Simulation summary

Formula; Symmetry; Functional; Result
Mn2 Pd1 Te6; P-31m; r2SCAN + SOC; "magnetocrystalline anisotropy constant 1.21 MJ/m³; anisotropy energy E_ani 0.87 meV per magnetic atom; magnetocrystalline anisotropy field μ₀H_A 9.3 T; magnetic hardness parameter √(K/(μ₀M_s²)) 3.76; upper limit of the energy product 21 kJ/m³; spin magnetisation 0.33 T"
Co1 Ir1; Pmma; r2SCAN + SOC; "magnetocrystalline anisotropy constant 6.34 MJ/m³; anisotropy energy E_ani 1.0 meV per magnetic atom"